Simulation summary

Compound  Space group  Method  Result
RhWNb₆  I4/mmm  r2SCAN meta-GGA  electric field gradient (EFG) V_zz at tungsten nuclei -30.5 ×10²¹ V/m²; W quadrupolar asymmetry parameter η_Q 0.00; electric field gradient (EFG) V_zz at rhodium nuclei 1.82 ×10²¹ V/m²; Rh quadrupolar asymmetry parameter η_Q 0.00
Cs3RbAg2F9  P-3m1  r2SCAN meta-GGA  electric field gradient (EFG) V_zz at rubidium nuclei -4.63 ×10²¹ V/m²; Rb quadrupolar asymmetry parameter η_Q 0.29; abs(C_Q) for Rb 14.9 MHz; highest ν_NQR(Rb) 7.58 MHz; electric field gradient (EFG) V_zz at silver nuclei -11.3 ×10²¹ V/m²; Ag quadrupolar asymmetry parameter η_Q 0.09
Tl3Bi2AsTe6  C2/m  r²SCAN+rVV10  electric field gradient (EFG) V_zz at bismuth nuclei -2.49 ×10²¹ V/m²; Bi quadrupolar asymmetry parameter η_Q 0.34; abs(C_Q) for Bi 25.4 MHz; highest ν_NQR(Bi) 4.20 MHz; electric field gradient (EFG) V_zz at arsenic nuclei 0.85 ×10²¹ V/m²; As quadrupolar asymmetry parameter η_Q 0.92
CoMnScSi₂  I4̄m2  r2SCAN meta-GGA  electric field gradient (EFG) V_zz at silicon nuclei -1.06 ×10²¹ V/m²; Si quadrupolar asymmetry parameter η_Q 0.24
C14H20N2O3S  P-1  r²SCAN+rVV10  electric field gradient (EFG) V_zz at sulfur nuclei 6.46 ×10²¹ V/m²; S quadrupolar asymmetry parameter η_Q 0.17; abs(C_Q) for S 10.8 MHz; highest ν_NQR(S) 5.45 MHz
In₂Tl₃NaBr₆  C2/m  r²SCAN+rVV10  electric field gradient (EFG) V_zz at sodium nuclei 0.38 ×10²¹ V/m²; Na quadrupolar asymmetry parameter η_Q 0.13; abs(C_Q) for Na 0.955 MHz; highest ν_NQR(Na) 0.479 MHz; electric field gradient (EFG) V_zz at indium nuclei -1.12 ×10²¹ V/m²; In quadrupolar asymmetry parameter η_Q 0.88
In₃RuY₁₀  P6₃/mmc  r2SCAN meta-GGA  electric field gradient (EFG) V_zz at ruthenium nuclei 12.6 ×10²¹ V/m²; Ru quadrupolar asymmetry parameter η_Q 0.00; abs(C_Q) for Ru 140 MHz; highest ν_NQR(Ru) 42.1 MHz; electric field gradient (EFG) V_zz at indium nuclei -7.47 ×10²¹ V/m²; In quadrupolar asymmetry parameter η_Q 0.95
GdGaGe2O7  P21/c  r2SCAN meta-GGA  electric field gradient (EFG) V_zz at gadolinium nuclei 6.20 ×10²¹ V/m²; Gd quadrupolar asymmetry parameter η_Q 0.44; abs(C_Q) for Gd 190 MHz; highest ν_NQR(Gd) 98.2 MHz; electric field gradient (EFG) V_zz at gallium nuclei 5.03 ×10²¹ V/m²; Ga quadrupolar asymmetry parameter η_Q 0.93